First-principles data

Crystal, Space group, Case, Method, Remark, Peak relaxation-time-normalized power factor at room temperature [×10¹⁰ W/(m K² s)], Peak relaxation-time-normalized power factor at 600 K [×10¹⁰ W/(m K² s)], Peak relaxation-time-normalized power factor at 900 K [×10¹⁰ W/(m K² s)]
CuSc5S8, No. 216, holes, r2SCAN + SOC, "The undoped crystal's own electrons and holes change the coefficient by 10 μV/K or more up to 10¹⁸ per cm³ at 900 K, and the second set's often at heavier doping and lower temperature too. Those values hang on the gap, and on giving electrons and holes the same relaxation time. r2SCAN usually makes a gap too narrow. HSE06 gives these bands a gap of 2.09 eV", 16, 25, 25
BaGaAlSe4, P4/nbm, holes, HSE06 + SOC, -, 8.7, 21, 28